{"formula": "AlGaAg2S4", "sg": "I-4", "case": "vacancy on the aluminum sublattice", "xc": "r2SCAN with HSE06 band edges", "unpaired-spin count for q = +2": 1, "unpaired-spin count for q = +1": 0.00, "unpaired-spin count for q = 0": 1, "unpaired-spin count for q = -1": 2, "unpaired-spin count for q = -2": 1, "unpaired-spin count for q = -3": 0.00}
{"formula": "defect chalcopyrite Al2CdTe4", "case": "tellurium-site nitrogen", "xc": "r2SCAN+rVV10 with HSE06 band edges", "remark": "further charges may be stable", "unpaired-spin count for q = 0": 1, "unpaired-spin count for q = -1": 0.00}
{"formula": "Y2SrSi3O10", "sg": "P-1", "case": "strontium-on-yttrium antisite, site 2i at 0.36 0.75 0.99", "xc": "r2SCAN with HSE06 band edges", "remark": "further charges may be stable", "unpaired-spin count for q = 0": 1, "unpaired-spin count for q = -1": 0.00}
{"formula": "PdRb2F6", "sg": "Fm-3m", "case": "interstitial fluorine", "xc": "r2SCAN with HSE06 band edges", "unpaired-spin count for q = 0": 1, "unpaired-spin count for q = -1": 0.00}
{"formula": "Ba3As2O8", "sg": "R-3m", "case": "arsenic-site molybdenum", "xc": "r2SCAN with HSE06 band edges", "unpaired-spin count for q = +1": 0.00, "unpaired-spin count for q = 0": 1, "unpaired-spin count for q = -1": 0.00}
{"formula": "MgBi2O6", "sg": "P4_2/mnm", "case": "bismuth-on-magnesium antisite", "xc": "r2SCAN with HSE06 band edges", "remark": "further charges may be stable; Its formation energy is below zero at every Fermi level, so either the crystal takes up this defect in bulk, or a competing phase that would limit it isn't listed", "unpaired-spin count for q = +2": 1}
{"formula": "LiNbO3-type TiMgO3", "case": "hydrogen at an interstitial site", "xc": "r2SCAN with HSE06 band edges", "unpaired-spin count for q = +1": 0.00, "unpaired-spin count for q = 0": 1, "unpaired-spin count for q = -1": 0.00}
{"formula": "chalcopyrite MgGeSb2", "case": "antimony-site oxygen", "xc": "r2SCAN+rVV10 with HSE06 band edges", "unpaired-spin count for q = +1": 0.00, "unpaired-spin count for q = 0": 1, "unpaired-spin count for q = -1": 0.00}
{"formula": "Sc2W3O12", "sg": "Pbcn", "case": "Zr on Sc's site", "xc": "r2SCAN with HSE06 band edges", "remark": "further charges may be stable", "unpaired-spin count for q = +1": 0.00, "unpaired-spin count for q = 0": 1}
{"formula": "AgCdInSe3", "sg": "Cm", "case": "Cd on In's site", "xc": "r2SCAN+rVV10 with HSE06 band edges", "remark": "further charges may be stable", "unpaired-spin count for q = 0": 1, "unpaired-spin count for q = -1": 0.00}
{"formula": "pyroxene ZnCaGe2O6", "case": "vacancy on the zinc sublattice", "xc": "r2SCAN with HSE06 band edges", "unpaired-spin count for q = +3": 1, "unpaired-spin count for q = +2": 0.00, "unpaired-spin count for q = +1": 1, "unpaired-spin count for q = 0": 0.00, "unpaired-spin count for q = -1": 1, "unpaired-spin count for q = -2": 0.00}
{"formula": "RbMoO6I", "sg": "Pna2_1", "case": "rubidium-site strontium", "xc": "r2SCAN with HSE06 band edges", "remark": "further charges may be stable", "unpaired-spin count for q = +1": 0.00, "unpaired-spin count for q = 0": 1}
{"formula": "CaAs", "sg": "P-62m", "case": "arsenic-site carbon, site 2e at 0 0 0.29", "xc": "r2SCAN+rVV10 with HSE06 band edges", "remark": "further charges may be stable", "unpaired-spin count for q = +1": 2, "unpaired-spin count for q = 0": 1}
{"formula": "ZnCdTe2", "sg": "Cm", "case": "interstitial tellurium", "xc": "r2SCAN+rVV10 with HSE06 band edges", "unpaired-spin count for q = +1": 1, "unpaired-spin count for q = 0": 0.00}
{"formula": "AlZnAsSe", "sg": "R3m", "case": "vacancy on the zinc sublattice", "xc": "r2SCAN with HSE06 band edges", "remark": "further charges may be stable", "unpaired-spin count for q = -1": 1, "unpaired-spin count for q = -2": 0.00}
{"formula": "AlGa7As8", "sg": "F-43m", "case": "arsenic-site oxygen, site 16e at 0.38 0.38 0.38", "xc": "r2SCAN with HSE06 band edges", "unpaired-spin count for q = +1": 0.00, "unpaired-spin count for q = 0": 1, "unpaired-spin count for q = -1": 0.00}
{"formula": "hexagonal Li2O2", "sg": "P63/mmc", "case": "Cl on O's site", "xc": "r2SCAN with HSE06 band edges", "unpaired-spin count for q = +1": 0.00, "unpaired-spin count for q = 0": 1, "unpaired-spin count for q = -1": 0.00}
{"formula": "Y3TaO7", "sg": "C2221", "case": "Ti on Ta's site", "xc": "r2SCAN with HSE06 band edges", "remark": "further charges may be stable", "unpaired-spin count for q = +1": 0.00, "unpaired-spin count for q = 0": 1, "unpaired-spin count for q = -1": 0.00, "unpaired-spin count for q = -2": 1}
{"formula": "Ga2InN3", "sg": "Cmc2_1", "case": "vacancy on the gallium sublattice", "xc": "r2SCAN with HSE06 band edges", "remark": "further charges may be stable", "unpaired-spin count for q = +3": 0.00, "unpaired-spin count for q = +2": 1, "unpaired-spin count for q = +1": 0.00, "unpaired-spin count for q = 0": 3, "unpaired-spin count for q = -1": 2, "unpaired-spin count for q = -2": 1}
{"formula": "MoCaSr2O6", "sg": "P2_1/c", "case": "molybdenum-on-calcium antisite", "xc": "r2SCAN with HSE06 band edges", "remark": "further charges may be stable", "unpaired-spin count for q = +4": 0.00, "unpaired-spin count for q = +3": 1}
{"formula": "diamond cubic Si", "sg": "Fd-3m", "case": "manganese at an interstitial site", "xc": "r2SCAN with HSE06 band edges", "unpaired-spin count for q = +2": 5, "unpaired-spin count for q = +1": 4, "unpaired-spin count for q = 0": 3}
{"formula": "Ca2Ge7O16", "sg": "P-4b2", "case": "interstitial calcium", "xc": "r2SCAN with HSE06 band edges", "remark": "further charges may be stable", "unpaired-spin count for q = +2": 0.00, "unpaired-spin count for q = +1": 1}
{"formula": "Sr2GaNbO6", "sg": "I4/m", "case": "La on Sr's site", "xc": "r2SCAN with HSE06 band edges", "remark": "further charges may be stable", "unpaired-spin count for q = +1": 0.00, "unpaired-spin count for q = 0": 1}
{"formula": "C32H22F10N2O6", "sg": "P-1", "case": "vacancy on the hydrogen sublattice, site 2i at 0.26 0.74 0.36", "xc": "r2SCAN+rVV10 with HSE06 band edges", "remark": "further charges may be stable", "unpaired-spin count for q = +1": 0.00, "unpaired-spin count for q = 0": 1}